Simulation summary

When NiCo3O8 [C2/m] is calculated with r2SCAN+U, the magnetization M is 0.00 μB/atom. We ran r²SCAN on MgHfNiRh [F-43m] and found that its intraband plasma frequency is 5.47 eV, its RMS Fermi velocity is 5.49 ×10⁵ m/s and its product of resistivity and mean free path is 9.46 ×10⁻¹⁶ Ω m². When SrSnF4 [#129] is calculated with r2SCAN+rVV10 (remark: has imaginary modes; without LO-TO splitting), the highest-frequency Γ mode without LO–TO splitting is 477 1/cm. When pirquitasite (silver zinc tin sulfide) [#82] is calculated with r²SCAN, the pressure coefficient of the highest-frequency mode is 6.9 cm-1/GPa, the Grüneisen parameter of the highest-frequency mode is 1.25, the lowest Grüneisen parameter among modes from 50 cm-1 upward is 0.5 and the incompressibility is 62 GPa. We ran HSE06 on LiAg2TaSe4 [#82] (-4.5% uniaxial strain along [100], other dimensions held) (remark: doubtful) and found that its CBM effective mass is 0.72 m₀. We ran r²SCAN on Zn6Ga [R-3] and found that its CIELAB lightness is 92, its colour parameter a* is -1, its CIE 1976 b* coordinate is -2 and its chroma in the CIE L*a*b* colour space is 3. When the CdBe2Se3(010) surface [#43] is calculated with r²SCAN, the surface energy is 0.40 J m-2. We ran r2SCAN+U on MnAlF5 [#63] (remark: has imaginary modes) and found that its lowest phonon frequency ω_min (imaginary shown as negative) is -34 1/cm, its maximum phonon wavenumber is 754 1/cm and its frequency of the highest longitudinal optical (LO) mode at the Γ point is 754 1/cm. We ran r²SCAN on Ba4LaTiNb3O15 [#156] and found that its incompressibility is 131 GPa. We ran PBEsol on L12 titanium trialuminide [#221] and found that its ΔHf is -0.38 eV/atom. Experiment gives TiAl3 (I4/mmm) a formation enthalpy of -34 kcal/mol, or -0.369 eV/atom. We ran PBEsol on the La3B2N4(100) surface [#71] (3.6 Å film) and found that its surface energy is 1.08 J m-2. We ran PBEsol on alpha-titanium sesquioxide and found that its ΔHf is -3.01 eV/atom. Experiment gives it a formation enthalpy of -1518 kJ/mol (298 K). When HfTi2NiPd3As4 [Pm] is calculated with r²SCAN, the ρλ product along the least favorable axis is 206 ×10⁻¹⁶ Ω m². We ran rSCAN on Hf2Zr3N4 [#164] (remark: doubtful: the average over energy may be far from the value at the Fermi level itself, and can even change the other way) and found that its DOS within ~0.2 eV of EF is 0.392 states/eV per atom. We ran PBEsol on Cu3Ti [#225] and found that its calculated band gap is 0.00 eV. When SrCa3Cu [Pm-3m] is calculated with PBEsol, the intraband plasma frequency ωp (isotropic average) is 2.993 eV and the direction-averaged ρλ is 26.06 10⁻¹⁶ Ω m². We ran PBEsol on Ge5SnS5Te [P3m1] and found that its density ρ is 4.804 g cm⁻³, its mean nearest-neighbour (NN) spacing is 2.565 Å, its cell parameter a is 3.586 Å, its unit-cell edge length c is 23.90 Å and its mean distance between the Ge site and its first-shell neighbors is 2.792 Å. We ran r²SCAN on Fe2Al [#164] and found that its atomic volume is 12.3 Å^3/atom. We ran BLYP on alpha-Sn [Fd-3m] and found that its bulk modulus K is 28 GPa. When it is measured, the bulk modulus is 42.5 GPa (semiconducting form). We ran r2SCAN+rVV10 on Bi6WO12 [#148] (remark: without LO-TO splitting) and found that its highest-frequency Γ mode without LO–TO splitting is 814 1/cm. We ran PBEsol on CoNi6Sb [#123] and found that its cell parameter a is 3.596 Å and its unit-cell edge length c is 7.090 Å. When TiVTe4 [#12] is calculated with r2SCAN+rVV10, the ΔHf is -0.64 eV/atom. When the hydrogen interstitial in MgHgSn2P4 [#82] (in the growth that favours it most) is calculated with r2SCAN+rVV10 with HSE06 band edges, the charge-state +1 formation energy (EF at the VB maximum) is 0.49 eV and the charge-state -1 formation energy (EF at the VB maximum) is 2.94 eV. We ran r²SCAN on the GdPd2Ag(111) surface [#123] and found that its surface energy is 1.07 J m-2. We ran r²SCAN on Cu2SiTe2Se [#36] and found that its specific heat capacity at constant volume cV (T = 298 K) is 0.288 kJ/(kg K). We ran r2SCAN+rVV10 shifted to the HSE06 gap on C4H7InO5 [#63] and found that its refractive index at 589 nm for light polarized along a is 1.54, its refractive index at 589 nm for light polarized along b is 1.54 and its nc(589 nm) is 1.66. When Ag3Zn4In [Pmma] is calculated with r²SCAN, the Ag 4d projected DOS at the Fermi level (states/eV per Ag atom) is 0.042, the Zn 3d projected DOS at the Fermi level (states/eV per Zn atom) is 0.006, the In 5s projected DOS at the Fermi level (states/eV per In atom) is 0.066 and the In 5p projected DOS at the Fermi level (states/eV per In atom) is 0.42. We ran r2SCAN+rVV10 on a film of orthorhombic CaTi2O4(001) on cubic Mo3Ge(100) and found that its work of separation is 2.11 J m-2, its shortest film–substrate distance is 2.04 Å and its V_CPD is -1.24 eV. When SrHCl (strontium hydride chloride) [#129] (at 600 K) is calculated with r²SCAN, the a-axis lattice thermal conductivity is 2.1 W/(m·K), the b-axis lattice thermal conductivity is 2.1 W/(m·K) and the lattice thermal conductivity along the c axis is 1.4 W/(m·K). We ran HSE06 on the fluorine interstitial defect at the interface formed by Si0.5Ge0.5 on the (001) face of silicon (1.69×10¹⁴ per cm²) (remark: the alloy is an ordered stand-in) and found that its energy difference, interstitial in the Si interior minus principal interface site is 0.02 eV, its interstitial site energy at the interface, referenced to the main interface site is 0.00 eV and its energy change on moving from the main interface site to an interstitial site in the interior of Si0.5Ge0.5 is 0.09 eV. When electrons in YAg2SbS4 [P2/m] is calculated with HSE06+SOC, the thermopower at 600 K for a doping level of 1e+18 cm⁻³ is -508 μV/K, the thermopower at 600 K for a doping level of 1e+19 cm⁻³ is -315 μV/K, the thermopower at 600 K for a doping level of 1e+20 cm⁻³ is -155 μV/K and the thermopower at 600 K for a doping level of 1e+21 cm⁻³ is -69 μV/K. When Ga on Ge's site next to interstitial F in diamond-cubic Ge [Fd-3m] is calculated with HSE06, the total magnetization for charge state q = 0 is 0 μB and the total magnetization for charge state q = -2 is 0 μB.